First-principles data

| Crystal | Symmetry | System | Functional | Remark | Result |
|---|---|---|---|---|---|
| C₁₃H₁₀F₃N₃O₂ | P1̄ | - | r²SCAN+rVV10 | - | number of 2p electrons per carbon atom in filled states 2.6; occupied C 2p band center relative to the valence band maximum -5.25 eV; number of 1s electrons per hydrogen atom in filled states 0.6; occupied H 1s band center relative to the valence band maximum -6.40 eV; number of 2p electrons per oxygen atom in filled states 4.8; occupied O 2p band center relative to the valence band maximum -3.71 eV |
| BeZnSn2As4 | I-4 | at 600 K | r²SCAN | - | phonon thermal conductivity in the a direction inside one 100 nm grain 4.4 W/mK; single-grain lattice thermal conductivity κl (b axis, 100 nm grain) 4.4 W/mK; lattice thermal conductivity along the c axis within a single 100 nm grain 3.7 W/mK |
| CaZnTi2O6 | C2/c | - | r²SCAN | - | RMS atomic displacement (Ca, a axis, 298 K) 0.123 Å; u_rms(Ca) along b at 298 K 0.086 Å; rms displacement of Ca along c at 298 K 0.079 Å; RMS atomic displacement (Zn, a axis, 298 K) 0.103 Å; u_rms(Zn) along b at 298 K 0.092 Å; rms displacement of Zn along c at 298 K 0.079 Å |
| Sc₅Ir₆Al | Immm | - | r²SCAN | - | elastic Debye temperature θD 365.0 K |
| Ba2SmInSe5 | Cmc21 | - | r²SCAN+rVV10 | - | shear modulus μ 22.5 GPa; Young's modulus 56.9 GPa; Poisson's ratio 0.26; volumetric mass density 5.73 g/cm^3; inverse volume compressibility 39.1 GPa; universal anisotropy index A^U 0.57 |
| K2TeS3 | P21/c | electrons | HSE06 + SOC | - | Seebeck coefficient S at T = 300 K and doping concentration 1e+18 cm⁻³ -620 uV/K; Seebeck coefficient S at T = 300 K and doping concentration 1e+19 cm⁻³ -422 uV/K; Seebeck coefficient S at T = 300 K and doping concentration 1e+20 cm⁻³ -224 uV/K; Seebeck coefficient S at T = 300 K and doping concentration 1e+21 cm⁻³ -26 uV/K |
| Ca₂LaSnN | P4/mmm | - | HSE06 with spin-orbit coupling | - | calculated energy gap 0.00 eV |
| YIrAl5 | P4/mmm | - | r²SCAN | - | Vzz at the Y nucleus -0.60 ×10²¹ V/m²; Y quadrupolar asymmetry parameter ηQ 0.00 |
| alpha-DyAl₃ | - | - | r²SCAN | - | ΔHf -0.47 eV atom⁻¹ |
| BaRhF₅ | C2/c | - | r²SCAN | - | Vzz at the Ba nucleus 5.46 ×10²¹ V/m²; Ba quadrupolar asymmetry parameter ηQ 0.69; magnitude of the Ba quadrupole coupling constant 31.1 MHz; Ba NQR frequency ν_NQR (highest line) 16.8 MHz; Vzz at the Rh nucleus 12.3 ×10²¹ V/m²; Rh quadrupolar asymmetry parameter ηQ 0.90 |
| ThZrSb | P4/nmm | (112) surface | r²SCAN | - | E_surf 1.34 J/m^2 |
| La₆Al₂GeS₁₄ | P3 | - | r²SCAN | - | calculated V(∂Eg^dir/∂V) 0.64 eV; inverse volume compressibility 60.5 GPa |
| Cs2CdSn3Se8 | P212121 | In on Cd's site, in the growth that favours it most | r²SCAN+rVV10 with HSE06 band edges | further charges may be stable | energy of defect formation with the Fermi level at the gap centre -0.29 eV |
| Bi₈In₃IrTa₃SbO₂₈ | P1 | - | HSE | - | calculated energy gap 2.39 eV |
| ThMn12-type LaFe₁₂ | - | - | r²SCAN | - | magnetic moment per atom 2.35 μ_B/atom |
| Cd2P3I | C2/c | - | r²SCAN | - | C44 28.5 GPa; C55 23.7 GPa; C66 34.7 GPa; C15 -2.6 GPa; C25 -2.7 GPa; C35 -3.2 GPa |
| MgSn₂ZnTe₄ | C2/m | - | r²SCAN | - | average distance from the Mg site to its 6 nearest neighbors 2.991 Å |
| Y₅Au₄Zn | P4/mmm | - | r²SCAN | - | number of 4d electrons per yttrium atom in filled states 2.2; yttrium 4d band centre (filled states only, Fermi level at zero) -2.44 eV; number of 5d electrons per gold atom in filled states 9.6; gold 5d band centre (filled states only, Fermi level at zero) -5.07 eV; number of 3d electrons per zinc atom in filled states 9.9; zinc 3d band centre (filled states only, Fermi level at zero) -7.25 eV |
| SmPS | Pnma | - | r²SCAN | - | root-mean-square displacement of Sm along one axis at 0 K 0.033 Å; root-mean-square displacement of P along one axis at 0 K 0.050 Å; root-mean-square displacement of S along one axis at 0 K 0.048 Å |
| Y2Ag2Ga | Cmmm | - | HSEsol | - | electronic DOS in a window of about ±0.2 eV centered on the Fermi energy 0.487 states/eV per atom |
| Co₃(BO₃)₂ | Pnnm | - | HSE | the magnetic order is undecided | max. atomic moment 2.63 μB; saturation magnetisation μ_0M_s 0.33 T; energy of the lowest non-ferromagnetic order relative to the ferromagnetic state -7 meV per magnetic atom |
| CaCd₅Cl₁₂ | C2/m | - | r²SCAN+rVV10 shifted to the HSE06 gap | - | refractive index at 589 nm normal to the ab plane 1.82; refractive index at 589 nm for light polarized along b 1.86; refractive index at 589 nm for light polarized along a 1.86 |
| MnSc₂S₄ | C2/m | at 600 K | r²SCAN | - | phonon thermal conductivity in the a direction inside one 100 nm grain 1.1 W/mK; single-grain lattice thermal conductivity κl (b axis, 100 nm grain) 2.1 W/mK; lattice thermal conductivity along the c axis within a single 100 nm grain 1.5 W/mK |
| YBiO3 | Pnma | (100) surface, ending in 2 O over O | r²SCAN | - | E_surf 0.94 J/m^2 |
| Tl₃LaTb₂Se₆ | C2/m | - | r²SCAN+rVV10 | 4f levels left out | E_hull 4 meV atom⁻¹; volumetric mass density 7.21 g/cm^3; formation energy with SOC -1.583 eV atom⁻¹ |
| Mo₂WAl | Fm3̄m | - | HSE | - | bulk modulus B 248 GPa |
| MgSn₂F₆ | P2₁/c | electron carriers | r²SCAN + SOC | - | Seebeck coefficient S at T = 600 K and doping concentration 1e+18 cm⁻³ -662 uV/K; Seebeck coefficient S at T = 600 K and doping concentration 1e+19 cm⁻³ -464 uV/K; Seebeck coefficient S at T = 600 K and doping concentration 1e+20 cm⁻³ -271 uV/K; Seebeck coefficient S at T = 600 K and doping concentration 1e+21 cm⁻³ -106 uV/K |
| body-centered cubic Ag | - | - | r²SCAN | - | ΔHf 0.03 eV atom⁻¹ |
| TaNbO5 | P21/c | (001) surface, ending in 2 O over Nb | r²SCAN | - | height of occupied surface states above the valence-band maximum (VBM) 0.66 eV; lowest empty surface level below the bottom of the conduction band 0.13 eV; half the trace of the surface stress tensor (tensile positive) -0.3 N/m |
| AgCrZrSe4 | Imma | - | r²SCAN | - | ratio of bulk modulus to shear modulus 3.31; longitudinal speed of sound 4.09 km/s; vt 1.90 km/s; Debye-averaged speed of sound 2.14 km/s; θD 221 K; κ_min 0.53 W/mK |
| CdMn₄Se₄Te | Cm | on the lattice of CdZn4Se4Te | r²SCAN | - | largest local spin magnetic moment μ_spin 4.415 μB |
| Y2Ag2TeSe3 | Cm | - | r²SCAN+rVV10 | - | number of 4d electrons per silver atom in filled states 9.8; occupied Ag 4d band center relative to the valence band maximum -4.02 eV; number of 4d electrons per yttrium atom in filled states 1.8; number of 5s electrons per tellurium atom in filled states 1.7; occupied Te 5s band center relative to the valence band maximum -11.11 eV; number of 5p electrons per tellurium atom in filled states 4.7 |